Task: estimate the r2SCAN result for WAlGe in F222.
Answer: ΔE_hull 57 meV per atom, cohesive energy (E_coh) 5.18 eV per atom, total DOS at the Fermi energy 0.42 per eV per atom, bare Sommerfeld coefficient 3.00 mJ/(mol K²), theoretical density 10.48 g/cm3 and formation energy with SOC -0.021 eV per atom

Q: What does r2SCAN give for Rh2PdIn3 in P4/mmm?
A: The ΔE_hull is 9 meV per atom, the cohesive energy (E_coh) is 4.22 eV per atom, the total DOS at the Fermi energy is 0.41 per eV per atom, the bare Sommerfeld coefficient is 5.76 mJ/(mol K²) and the theoretical density is 10.83 g/cm3.

Q: What does r2SCAN give for NbFeSi in P21/m?
A: The ΔE_hull is 13 meV per atom, the cohesive energy (E_coh) is 5.81 eV per atom, the total DOS at the Fermi energy is 0.54 per eV per atom, the bare Sommerfeld coefficient is 3.78 mJ/(mol K²) and the theoretical density is 7.08 g/cm3.

Task: estimate the r2SCAN+rVV10 result for Sb8Te9 in R-3m.
Answer: cohesive energy (E_coh) 2.76 eV per atom, total DOS at the Fermi energy 0.011 per eV per atom, bare Sommerfeld coefficient 0.5 mJ/(mol K²), theoretical density 6.37 g/cm3 and formation energy with SOC -0.107 eV per atom

Task: estimate the PBEsol+DMFT result for Co2Pt2Ni3 in R-3m.
Answer: γel 156.10 mJ/(mol K²)

Q: What does r2SCAN give for AgAu2In2 in P4/mbm?
A: The ΔE_hull is 102 meV per atom, the cohesive energy (E_coh) is 3.03 eV per atom, the total DOS at the Fermi energy is 0.30 per eV per atom, the bare Sommerfeld coefficient is 3.60 mJ/(mol K²), the theoretical density is 11.76 g/cm3 and the formation energy with SOC is -0.129 eV per atom.

Task: estimate the r2SCAN result for La2IrCuC in P4/mmm.
Answer: ΔE_hull 63 meV per atom, cohesive energy (E_coh) 5.72 eV per atom, total DOS at the Fermi energy 0.36 per eV per atom, bare Sommerfeld coefficient 4.25 mJ/(mol K²), theoretical density 8.29 g/cm3 and formation energy with SOC -0.420 eV per atom

Q: What does r2SCAN give for YCoRhGe2 in I-4m2?
A: The ΔE_hull is 20 meV per atom, the cohesive energy (E_coh) is 5.15 eV per atom, the total DOS at the Fermi energy is 0.49 per eV per atom, the bare Sommerfeld coefficient is 5.75 mJ/(mol K²) and the theoretical density is 7.82 g/cm3.

Q: What does r2SCAN give for Y2Pt5Si2 in P4/mmm?
A: The ΔE_hull is 31 meV per atom, the cohesive energy (E_coh) is 6.28 eV per atom, the total DOS at the Fermi energy is 0.41 per eV per atom, the bare Sommerfeld coefficient is 8.73 mJ/(mol K²), the theoretical density is 13.02 g/cm3 and the formation energy with SOC is -1.134 eV per atom.

Q: What does r2SCAN give for Ta2VRu5B2 in P4/mbm?
A: The ΔE_hull is 0.0 meV per atom, the cohesive energy (E_coh) is 7.03 eV per atom, the total DOS at the Fermi energy is 0.24 per eV per atom, the bare Sommerfeld coefficient is 5.7 mJ/(mol K²), the theoretical density is 12.3 g/cm3 and the formation energy with SOC is -0.585 eV per atom.

Task: estimate the PBEsol+DMFT result for a (001)-oriented surface of Ti2Co7 in Fmmm (d_slab = 5.8 Å).
Answer: γel 85.176 mJ/(mol K²)

Q: What does r2SCAN give for MgCd2O3 in Cc?
A: The vibrational contribution to the entropy at 50 K is 18.0 J/(mol K), the vibrational contribution to the entropy at 100 K is 48.0 J/(mol K), the vibrational contribution to the entropy at 200 K is 101.4 J/(mol K), the vibrational contribution to the entropy at 298 K is 145.2 J/(mol K), the vibrational contribution to the entropy at 600 K is 238.2 J/(mol K) and the vibrational contribution to the entropy at 1000 K is 312.0 J/(mol K).

Q: What does r2SCAN give for Heusler Pd2TiIn?
A: The ΔE_hull is 0.0 meV per atom, the cohesive energy (E_coh) is 4.44 eV per atom, the total DOS at the Fermi energy is 0.84 per eV per atom, the bare Sommerfeld coefficient is 7.96 mJ/(mol K²) and the theoretical density is 9.51 g/cm3.

Q: What does r2SCAN give for Y4HfPd15 in P4/mmm?
A: The ΔE_hull is 0.0 meV per atom, the cohesive energy (E_coh) is 5.11 eV per atom, the total DOS at the Fermi energy is 0.27 per eV per atom, the bare Sommerfeld coefficient is 12.8 mJ/(mol K²), the theoretical density is 10.48 g/cm3 and the formation energy with SOC is -0.884 eV per atom.

Task: estimate the r2SCAN+DMFT at 600 K with a fixed double counting result for C15 HfCo2 in Fd-3m.
Answer: DMFT magnetic-ion character of the band-edge states (lesser of the two edge values, 0 if there is no gap or a broad band defines it) 0.00 % and electronic heat capacity coefficient by DMFT 13.5 mJ/(mol K²)

Q: What does r2SCAN give for Y4CoAu in P-1?
A: The ΔE_hull is 68 meV per atom, the cohesive energy (E_coh) is 4.43 eV per atom, the total DOS at the Fermi energy is 0.72 per eV per atom, the bare Sommerfeld coefficient is 10.26 mJ/(mol K²), the theoretical density is 6.51 g/cm3 and the formation energy with SOC is -0.341 eV per atom.